Computed values

Mo6ZnSi in #200 was studied in r2SCAN+DMFT at 600 K with a fixed double counting, where its magnetic-ion share of the DMFT DOS at the gap edge where that share is smaller (0 if gapless or if a wide band sets the gap) equals 0.00 %.
Within PBEsol+DMFT at 600 K with a fixed double counting, Fe3Co4Ga in #123 (double counting: fixed, bands: pbesol, kelvin: 600) is found to have a magnetic-ion share of the DMFT DOS at the gap edge where that share is smaller (0 if gapless or if a wide band sets the gap) of 0.00 % and an average long-lived magnetic moment of the Fe atoms from DMFT of 2.42 Bohr magnetons.
Mn4IrTe5 in #194 (double counting: following, bands: r2scan, kelvin: 600) was studied in r2SCAN+DMFT at 600 K, where its magnetic-ion share of the DMFT DOS at the gap edge where that share is smaller (0 if gapless or if a wide band sets the gap) equals 0.00 %.
Within r2SCAN+DMFT at 600 K, RuOs2O6 in #136 (double counting: following, bands: r2scan, kelvin: 600) is found to have a magnetic-ion share of the DMFT DOS at the gap edge where that share is smaller (0 if gapless or if a wide band sets the gap) of 0.00 %.
Within r2SCAN+DMFT at 600 K with a fixed double counting, ZrMn6Ga2Sn4 in #191 (double counting: fixed, bands: r2scan, kelvin: 600) is found to have a magnetic-ion share of the DMFT DOS at the gap edge where that share is smaller (0 if gapless or if a wide band sets the gap) of 0.00 %.
Within r2SCAN+DMFT at 600 K with a fixed double counting, Sr9Ni2Pd19 in #166 is found to have a magnetic-ion share of the DMFT DOS at the gap edge where that share is smaller (0 if gapless or if a wide band sets the gap) of 0.00 %.
ZnCrO3 in #2 (u: 7.5, double counting: following, kelvin: 600) was studied in PBEsol+DMFT at 600 K with U = 7.5 eV, where its magnetic-ion share of the DMFT DOS at the gap edge where that share is smaller (0 if gapless or if a wide band sets the gap) equals 0.00 %.
Within PBEsol+DMFT at 600 K with a fixed double counting, Mn2FeB2 in P4/mbm is found to have a magnetic-ion share of the DMFT DOS at the gap edge where that share is smaller (0 if gapless or if a wide band sets the gap) of 0.00 % and an average long-lived magnetic moment of the Mn atoms from DMFT of 1.38 Bohr magnetons.
Within PBEsol+DMFT at 600 K with a fixed double counting, YNiAl in #189 (double counting: fixed, bands: pbesol, kelvin: 600) is found to have a magnetic-ion share of the DMFT DOS at the gap edge where that share is smaller (0 if gapless or if a wide band sets the gap) of 0.00 %.
Co6Ni6H5 in #164 (double counting: fixed, bands: r2scan, kelvin: 600) was studied in r2SCAN+DMFT at 600 K with a fixed double counting, where its magnetic-ion share of the DMFT DOS at the gap edge where that share is smaller (0 if gapless or if a wide band sets the gap) equals 0.00 %.
MgFeAs in P4/nmm (double counting: fixed, kelvin: 600) was studied in PBEsol+DMFT at 600 K with a fixed double counting, where its magnetic-ion share of the DMFT DOS at the gap edge where that share is smaller (0 if gapless or if a wide band sets the gap) equals 0.00 %.
Within r2SCAN+DMFT at 600 K with a fixed double counting, MoMn3C in #221 (double counting: fixed, bands: r2scan, kelvin: 600) is found to have a magnetic-ion share of the DMFT DOS at the gap edge where that share is smaller (0 if gapless or if a wide band sets the gap) of 0.00 %.